{"compound": "cubic ordered ZnTe0.125Se0.875", "space_group": "F-43m", "system": "mobile electrons", "method": "r2SCAN + spin-orbit coupling", "Seebeck coefficient (1e+18 cm⁻³ doping, 300 K) [uV/K]": -233, "Seebeck coefficient (1e+19 cm⁻³ doping, 300 K) [uV/K]": -82, "Seebeck coefficient (1e+20 cm⁻³ doping, 300 K) [uV/K]": -23}
{"compound": "hexagonal Ca3GaN3 (calcium gallium nitride)", "space_group": "P6_3/m", "method": "HSE", "calculated E_gap [eV]": 1.86}
{"compound": "C10H22N4O8", "space_group": "P1", "method": "r2SCAN+rVV10", "ΔE_hull [meV/atom]": 110, "atomization energy per atom [eV/atom]": 4.44, "theoretical density [g/cm^3]": 1.54}
{"compound": "rhombohedral V2CO", "space_group": "R3m", "method": "PET-OMAD-S (machine-learned potential)", "Voigt–Reuss–Hill shear modulus [GPa]": 120.8, "Hill-averaged Young's modulus [GPa]": 313.1, "elastic constant C11 [GPa]": 402.1, "elastic constant C12 [GPa]": 134.3, "elastic constant C13 [GPa]": 194.2, "elastic constant C33 [GPa]": 483.7}
{"compound": "FeCoPt", "space_group": "P63/mmc", "method": "r²SCAN", "DOS(E_F) [per eV per atom]": 0.25}
{"compound": "Y3IrIn5", "space_group": "P-62m", "method": "r²SCAN", "wavelength of the reflectance dip [nm]": 520, "reflectance at the dip [%]": 46}
{"compound": "(Pt0.75Pd0.25)2Al3", "space_group": "P-3m1", "system": "random solid solution", "method": "r²SCAN", "formation energy from the elements [eV/atom]": -1.01}
{"compound": "monoclinic Ba2ZnO3 (barium zinc oxide)", "space_group": "C2/c", "method": "r²SCAN", "remark": "without LO-TO splitting", "ω_max(Γ) [cm-1]": 564}
{"compound": "orthorhombic intermetallic Mn2NiSn3", "space_group": "Cmmm", "method": "r²SCAN", "Mn 3d PDOS per atom integrated over occupied states": 5.8, "centre of gravity of the occupied Mn 3d states with respect to the Fermi energy [eV]": -2.69, "Ni 3d PDOS per atom integrated over occupied states": 8.9, "centre of gravity of the occupied Ni 3d states with respect to the Fermi energy [eV]": -2.12, "Sn 5s PDOS per atom integrated over occupied states": 1.5, "centre of gravity of the occupied Sn 5s states with respect to the Fermi energy [eV]": -7.79}
{"compound": "monoclinic Cu10Te4S13", "space_group": "Cm", "system": "Sb_Te, 2a position (0.21, 0, 0.53), optimal growth conditions for forming this defect", "method": "r2SCAN with HSE06 band edges", "E_form (E_F at midgap) [eV]": 0.19}
{"compound": "triclinic Cu2Se3O6", "space_group": "P-1", "method": "r2SCAN+rVV10", "elastic stiffness C44 [GPa]": 10.6, "elastic stiffness C55 [GPa]": 16.0, "elastic stiffness C66 [GPa]": 17.7, "elastic stiffness C14 [GPa]": -0.5, "elastic stiffness C15 [GPa]": -1.7, "elastic stiffness C16 [GPa]": -1.9}
{"compound": "R32 Ni3S2(10-11) on P42/mnm Ti2N(210)", "method": "r2SCAN+rVV10", "work of interfacial separation [J m-2]": 3.41, "shortest nearest-neighbour distance across the interface [Å]": 1.92, "V_CPD [eV]": 0.592}
{"compound": "orthorhombic SrPdScSe3 (strontium palladium scandium selenide)", "space_group": "Cmcm", "method": "HSE", "calculated E_gap [eV]": 0.00}
{"compound": "monoclinic La6Ge2AsTe3", "space_group": "C2/m", "method": "r2SCAN+rVV10", "bulk modulus B_0 [GPa]": 61}
{"compound": "orthorhombic ordered Mg0.75Cd0.25O", "space_group": "Pmmm", "method": "PET-OMAD-S (machine-learned potential)", "bulk modulus B_0 [GPa]": 153}
{"compound": "Zr2MnCu", "space_group": "Immm", "system": "+3% biaxial strain in the (001) plane", "method": "MACE-MPA-0 (machine-learned potential)", "strain energy per atom [meV/atom]": 15.31, "direction-averaged in-plane stress σ_ip (positive for tension) [GPa]": 4.545}
{"compound": "monoclinic EuNiGe (europium nickel germanide)", "space_group": "P2_1/c", "method": "r²SCAN", "saturation magnetization [T]": 1.33, "spin polarization of the density of states at the Fermi level [%]": 59}
{"compound": "orthorhombic Hg3SeS2", "space_group": "Cmc2_1", "method": "r2SCAN+rVV10", "density of states at the Fermi energy including spin-orbit interaction [per eV per atom]": 0.004}
{"compound": "orthorhombic NbCoGe (niobium cobalt germanide)", "space_group": "Pnma", "system": "(010) surface, film thickness 7.4 Å", "method": "vdW-DF2", "work function Φ [eV]": 4.77}
{"compound": "inverse spinel FeNi2S4", "space_group": "Imma", "method": "r²SCAN", "PDOS(E_F) of nickel 3d orbitals per eV per atom of Ni": 0.38, "PDOS(E_F) of iron 3d orbitals per eV per atom of Fe": 0.75, "PDOS(E_F) of sulfur 3p orbitals per eV per atom of S": 0.23}
{"compound": "monoclinic Pb3SnS4 (lead tin sulfide)", "space_group": "P2_1/m", "system": "V_S (q = 0) (next to 5 Pb and 1 Sn), supercell size: 32 atoms, reference: pure elements", "method": "HSE", "energy of formation [eV]": 2.09}
{"compound": "PtGeTe", "space_group": "P213", "method": "r²SCAN", "formation energy from the elements [eV/atom]": -0.48}
{"compound": "monoclinic Ga2InPAs2", "space_group": "Cm", "method": "LDA", "formation energy from the elements [eV/atom]": -0.29}
{"compound": "Au2O3(010) on YOF(0001), fit 2", "method": "r2SCAN+rVV10 with HSE06 band edges", "valence band lineup (Au2O3 measured from YOF) [eV]": 1.21, "conduction band lineup (Au2O3 measured from YOF) [eV]": -2.95}